Calculated properties

1. ordered Hg<sub>0.4</sub>Zn<sub>0.6</sub>Te (Cm, No. 8): r²SCAN volume of the unit cell 622.0 Å³, number of atoms in the cell 20, volume per atom 31.10 Å³